Compound	Space group	Theory	Remark	Result
CuMnO$_2$	#2	HSE06	-	volume of the unit cell 46.64 Å³; number of formula units Z 1
hexagonal lanthanum oxide	-	PBEsol	-	conventional cell volume (Z = 1) 79.69 Å³
gallium selenide (GaSe)	#12	MACE-MPA-0+D3(BJ) (machine-learned potential)	doubtful: it relaxed to a cell whose proportions differ from the given one's by over 8%	volume of the conventional unit cell (8 atoms) 210.0 Å³
LaGa$_2$Sn	#123	r²SCAN	-	unit cell volume 95.40 Å³; number of formula units Z 1
KCuAs	P63/mmc	SevenNet-l3i5 (machine-learned potential)	-	cell volume V (6 atoms) 151.5 Å³; volume per atom 25.25 Å³
CaPd2Ge2	I4/mmm	r²SCAN	-	unit-cell volume 187.6 Å³; number of formula units Z 2
HfTaCo	#216	r²SCAN	-	unit-cell volume 218.4 Å³; number of formula units Z 4
Na$_3$Cr(CO$_3$)(PO$_4$)	#11	r2SCAN+U	-	unit-cell volume (26 atoms) 307.6 Å³; volume per atom 11.83 Å³
AgZn$_4$	#71	PET-OMat-S (machine-learned potential)	-	cell volume 155.9 Å³; number of formula units Z 2
BeZnGe$_2$As$_4$	#121	PBEsol	-	cell volume V 333.9 Å³; number of atoms in the cell 16
ordered In$_{0.25}$Al$_{0.75}$P$_{0.5}$As$_{0.5}$	#160	PBEsol	-	volume of the unit cell (hexagonal axes, 48 atoms) 1098 Å³; volume per atom 22.87 Å³
Fe$_2$PdAg	#129	r²SCAN	-	cell volume V (Z = 4) 225.1 Å³; volume per atom 14.07 Å³
BeZnTeSe	#1	PBEsol	doubtful: it relaxed to a cell whose proportions differ from the given one's by over 8%	conventional cell volume 266.4 Å³; number of atoms in the cell 12
CuNiF$_8$	#15	r²SCAN	-	conventional cell volume 446.0 Å³; number of formula units Z 4
AgInSbS$_4$	#74	r2SCAN+D3(BJ)	-	unit cell volume (28 atoms) 638.8 Å³
chromium(II) orthosilicate (Cr$_2$SiO$_4$)	#70	LAK	-	volume of the unit cell (56 atoms) 628.9 Å³